Calculated properties

| Formula | Space group | Functional | Bare conduction-electron plasma energy E_p [eV] | ħω of the lowest plasmon [eV] | Interband threshold energy E_ib [eV] | Transparency bandwidth above the plasmon resonance [eV] | Solar absorptivity of the opaque material [%] | T_vis of a 10 nm film [%] |
|---|---|---|---|---|---|---|---|---|
| Y6In2CO | #225 | DFT-r2SCAN | 3.05 | 0.65 | 0.82 | 0.17 | 52 | 25 |